We ran r2SCAN on YPt<sub>4</sub>Al<sub>4</sub> in P4/nmm and found that its conventional cell volume is 299.0 Å³, its number of atoms in the cell is 18 and its volume per atom is 16.61 Å³.